Simulation summary

compound  space group  system  functional  remark  result  expt.
Ti6CN5  C2/m  -  r²SCAN  -  elastic modulus c11 551 GPa; elastic modulus c12 151 GPa; elastic modulus c13 158 GPa; elastic modulus c22 561 GPa; elastic modulus c23 158 GPa; elastic modulus c33 548 GPa  -
BiTa6O10(AsO4)5  P2  -  HSE06  -  theoretical fundamental gap including spin–orbit effects 3.55 eV  -
Hf2Rh4NiPd  Cmmm  -  PET-OMat-S (machine-learned potential)  -  volume per atom 15 Å³/atom  -
Hf2TiPd  P4/mmm  -  r²SCAN  -  resistivity × MFP, worst axis 16.8 ×10⁻¹⁶ Ω m²  -
MgNbO3F  C2/m  -  r²SCAN  -  magnitude of the Nb quadrupole coupling constant 38.4 MHz; highest pure quadrupole resonance frequency of niobium 6.16 MHz; F-site Vzz -5.40 ×10²¹ V/m²; EFG asymmetry (F) 0.38  -
In2Ga2S3Te  Pm  -  PBEsol+D3  doubtful: it includes the strain energy of another functional's geometry  formation enthalpy -0.5 eV atom⁻¹  -
I41/amd ScPO4(100) on P63/mmc MoSe2(0001)  -  -  r2SCAN+rVV10 with HSE06 band edges  -  Ev(film) - Ev(substrate) -3.62 eV; Ec(film) - Ec(substrate) 1.69 eV  -
V5Si3  I4/mcm  -  r²SCAN  -  G-modulus 135 GPa; elastic modulus 331 GPa; Poisson's ratio ν 0.23; theoretical density 5.41 g/cm3; inverse volume compressibility 203 GPa; elastic anisotropy index Aᵁ 0.06  shear modulus 101 GPa, Young's modulus 257 GPa (D8m), Poisson's ratio 0.271, density 5.321 g/cm³ (X-ray)
ordered ZnSe0.125Te0.875  P3m1  -1% (10-10) biaxial strain  Stillinger-Weber (force field)  without LO-TO splitting  ω_max(Γ) 306 cm-1  -
Cu3Au-type MnNi3  -  ε_[110] = +2%, uniaxial  PBEsol  without LO-TO splitting  ω_max(Γ) 298 cm-1  -
VFeIrPt  Pmmm  -  r²SCAN  -  V-site Vzz 0.20 ×10²¹ V/m²; magnitude of the V quadrupole coupling constant 0.245 MHz; highest pure quadrupole resonance frequency of vanadium 0.052 MHz; Fe-site Vzz -1.58 ×10²¹ V/m²  -
Ca2C3  C2/m  -  HSE06  -  average electron effective mass 0.51 mₑ  -
IrGe (001) surface  Pnma  Ge termination above Ir  r²SCAN  -  displacement of surface germanium atoms away from the middle of the slab -0.23 Å  -
Ti2Ni2In  P42/mnm  -  r²SCAN  -  magnitude of the In quadrupole coupling constant 226 MHz; highest pure quadrupole resonance frequency of indium 37.6 MHz  -
CaVTeO6  P-31c  -  r²SCAN  -  average electron effective mass 5.10 mₑ  -
BaSI  C2/m  (010) surface, 6.4 Å film  HSE06  -  CBM depth below vacuum 2.1 eV  -